Task: estimate the r²SCAN result for rhombohedral Zr8O3N6(0001) surface (R-3m, #166).
Answer: specific surface energy 0.1 J/m^2